DFT results

the study of a defect in HSE06 (on r²SCAN+rVV10's structures) predicts that interstitial H in LaAg3Se3 in R-3 has a HSE06 defect acceptor level above the VBM of 1.51 eV, a deepest defect energy level above the VBM or below the CBM, whichever is closer (DFT-HSE06) of 0.32 eV and an E_C − E_D of interstitial hydrogen (HSE06) of 0.32 eV.